We ran DFT-r2SCAN on tetragonal BiPb$_{4}$Nb$_{4}$Sb$_{3}$ in #107 and found that its volume of the conventional unit cell is 566.9 Å³, its number of atoms in the cell is 24 and its volume per atom is 23.62 Å³.
We ran DFT-r2SCAN on rhombohedral Al$_{2}$V$_{4}$TiC$_{3}$ in #166 and found that its volume of the conventional unit cell (hexagonal axes) is 346.2 Å³ and its number of formula units Z is 3.
We ran DFT-PBEsol on cubic Zn$_{4}$Pt$_{4}$RhIr$_{3}$Hf$_{4}$ in #215 and found that its volume of the conventional unit cell is 248.7 Å³ and its number of atoms in the cell is 16.
We ran DFT-PBEsol on triclinic Fe$_{5}$Mn in #1 (remark: doubtful: a reported test of magnetic order or of stability may not show what is said of it) and found that its cell volume V (Z = 1) is 59.30 Å³ and its volume per atom is 9.884 Å³.
When CuMgMn4Ge2O12 in P1 is calculated with DFT-r2SCAN, the volume of the conventional unit cell (20 atoms) is 198.6 Å³.
We ran DFT-PBEsol on tetragonal Pd$_{6}$HfSc in #123 and found that its conventional cell volume (8 atoms) is 122.9 Å³.
When tetragonal ZrBa$_{2}$Ge$_{2}$O$_{8}$ in #100 is calculated with DFT-r2SCAN, the conventional cell volume (Z = 2) is 429.5 Å³ and the volume per atom is 16.52 Å³.
We ran DFT-HSE06 on tetragonal AlBaGeF in #129 and found that its unit cell volume (8 atoms) is 177.3 Å³.
When cubic IrMn$_{3}$Si in #198 is calculated with DFT-PBE, the cell volume V (Z = 4) is 263.8 Å³ and the volume per atom is 13.19 Å³.
When hexagonal Lu in #194 is calculated with DFT-r2SCAN, the unit cell volume (2 atoms) is 57.99 Å³.
We ran DFT-PBEsol on orthorhombic NbHfTiC$_{3}$ in #44 and found that its volume of the unit cell is 132.7 Å³ and its number of formula units Z is 2.
We ran DFT-PBEsol on trigonal Zn$_{2}$CaBaGe$_{2}$ in #164 and found that its unit-cell volume is 141.8 Å³ and its number of atoms in the cell is 6.
We ran DFT-PBE on LiRuGa2 in Fm-3m and found that its volume of the unit cell is 223.7 Å³, its number of atoms in the cell is 16 and its volume per atom is 13.98 Å³.
When Ga4O3 in P21/m is calculated with PBE+D3(BJ), the unit cell volume is 186.1 Å³ and the number of atoms in the cell is 14.
We ran SevenNet-0 (machine-learned potential) on orthorhombic PdAuNiCr in #47 and found that its unit cell volume (4 atoms) is 58.01 Å³.
When thiospinel Co$_{2}$NiS$_{4}$ is calculated with DFT-r2SCAN, the unit-cell volume (56 atoms) is 802.7 Å³.